First-principles data

BaCdW2O8 (I-4m2); r2SCAN; lowest zone-center optical phonon frequency (negative if imaginary): -115.7 cm^-1
orthorhombic MgBi (#19); r²SCAN+rVV10; average volume per atom: 29.7 Å^3/atom
MgCdSTe (Pmm2), -4.5% biaxial strain in the (001) plane; r2SCAN; energy difference ΔE with respect to the unstrained lattice: 18.67 meV atom⁻¹; mean in-plane normal stress in the tension-positive convention: -2.358 GPa
rhombohedral La₃Pt₈Au (#160); r2SCAN; average volume of lanthanum atoms by Bader partitioning: 19.1 Å^3; average volume of platinum atoms by Bader partitioning: 19.2 Å^3; average volume of gold atoms by Bader partitioning: 21.4 Å^3
tetragonal Ag₆Al (#139); r2SCAN; bulk elastic modulus: 105 GPa
triclinic C₄H₁₀BaN₈O₆ (#2); r2SCAN; r2SCAN band gap without spin-orbit coupling: 2.22 eV
tetragonal RhNi₂Sn (#123); PBEsol; net magnetic moment μ: 0.11 μB per atom
X1-Lu₂SiO₅, n-type carriers; HSE06+SOC; (PF/τ)_max (300 K): 2.8 ×10¹⁰ W/(m K² s); (PF/τ)_max (600 K): 7.5 ×10¹⁰ W/(m K² s); (PF/τ)_max (900 K): 13 ×10¹⁰ W/(m K² s)
orthorhombic TlVO₃ (#57), n-type carriers; r²SCAN+SOC (remark: The electrons are so heavy that they may hop rather than move in bands, which the calculation assumes); Seebeck coefficient S at T = 900 K and doping concentration 1e+18 cm⁻³: -836 μV/K; Seebeck coefficient S at T = 900 K and doping concentration 1e+19 cm⁻³: -637 μV/K; Seebeck coefficient S at T = 900 K and doping concentration 1e+20 cm⁻³: -439 μV/K; Seebeck coefficient S at T = 900 K and doping concentration 1e+21 cm⁻³: -240 μV/K
cubic ordered In₀.₇₅Al₀.₂₅As (#215), chromium substitutional on indium; r²SCAN+rVV10 with HSE06 band edges; number of unpaired spins in charge state +1: 2; number of unpaired spins in charge state 0: 3; number of unpaired spins in charge state -1: 4
tetragonal ZrZnGa₂ (#123), P = 1.5 GPa; HSE06 (remark: without LO-TO splitting); highest Γ-point phonon frequency: 246 cm^-1
tetragonal CaHfO₃ (#99); r2SCAN; centre of the most intense infrared absorption band: 617 cm^-1; intensity of the strongest IR band: 1612 km/mol; total intensity of the IR-active modes: 5251 km/mol; highest polar longitudinal optical phonon frequency: 778 cm^-1
orthorhombic ordered Hg₀.₅Zn₀.₅Te (#31), n-type carriers; HSE06+SOC; Seebeck coefficient S at T = 600 K and doping concentration 1e+18 cm⁻³: -254 μV/K; Seebeck coefficient S at T = 600 K and doping concentration 1e+19 cm⁻³: -100 μV/K
Cr2Zn (P-3m1); r2SCAN; net magnetic moment μ: 0.00 μB per atom
Ge2OBr2 (C2/m); HSE06; theoretical band-gap energy: 3.39 eV
triclinic CuC₂NH₂Br (#2), +2.4% biaxial strain in (010), no Poisson relaxation; r²SCAN+D3(BJ) (remark: without LO-TO splitting); highest Γ-point phonon frequency: 3189 cm^-1
orthorhombic CoSn₂ (#64); r2SCAN; average volume of cobalt atoms by Bader partitioning: 14.2 Å^3; average volume of tin atoms by Bader partitioning: 21.1 Å^3
monoclinic Ag₁₀AlCd (#12); r2SCAN; formation energy from the elements: -0.03 eV atom⁻¹
monoclinic GdBr₃·6H₂O (#13); r²SCAN+rVV10; energy above the hull (EAH): 0.0 meV atom⁻¹; cohesive energy: 3.76 eV atom⁻¹; crystallographic density Dx: 3.18 g cm⁻³
cubic ScNiPtAl (#216); r2SCAN; interband contribution to ε2 at 0.5 eV: 153; interband contribution to ε2 at 0.75 eV: 73; interband contribution to ε2 at 1 eV: 33; interband contribution to ε2 at 1.25 eV: 26; interband contribution to ε2 at 1.5 eV: 15; interband contribution to ε2 at 2 eV: 10
CdCN₂(011̄2) covered by cubic C(100); r²SCAN+rVV10 with HSE06 band edges; ΔEv (C relative to CdCN₂): -0.264 eV; ΔEc (C relative to CdCN₂): 1.44 eV
tetragonal Ti₃Co₂Ag (#123); r2SCAN; resistivity–mean free path product along the worst axis: 22.7 ×10⁻¹⁶ Ω m²; spin polarization of the current: 42 %
orthorhombic YSc₂Mg₂ (#63); r2SCAN; N_4d(EF) of Y in states/(eV·Y atom): 1.16; N_3d(EF) of Sc in states/(eV·Sc atom): 1.37
Pb6CdTeO10 (C2221); r2SCAN; energy above the hull (EAH): 1 meV atom⁻¹; cohesive energy: 3.97 eV atom⁻¹; crystallographic density Dx: 8.91 g cm⁻³; SOC-corrected formation energy: -1.179 eV atom⁻¹